DFT results

compound & space group & method & antiferromagnetic transition temperature [K] & T$_{ord}$ (mean field) [K] & Weiss temperature [K] & bandwidth of spin-wave excitations [meV] & spin-wave velocity along the fastest direction [km/s] & slowest magnon speed [km/s] \\
\hline
AgBiVO$_5$ & P$\bar{1}$ & DFT-r2SCAN & 11 & 159 & -147 & 48 & 28 & 6.1 \\